SrZnSi(10-12) surface (space group P63/mmc), terminated by ZnSi over 2 Sr | DFT (r2SCAN) | surface energy σ: 0.93 J m-2
rock-salt InSe (space group Fm-3m) | r2SCAN+rVV10 | average volume per atom: 24.8 Å3/atom
LiLu2NbO6 (space group R3), on the lattice of LiLa2NbO6 | DFT (PBEsol) | lowest zone-center optical phonon frequency (negative if imaginary): 110.0 cm-1 | orientationally averaged electronic relative permittivity εr,∞: 4.564 | mean long-wavelength refractive index: 2.136 | extraordinary minus ordinary refractive index: -0.112
Rb4AuH2F (space group P2/m) | r2SCAN+rVV10 | per-atom electron population of the occupied F(2p) states: 5.8 | occupied F 2p band center relative to the valence band maximum: -3.06 eV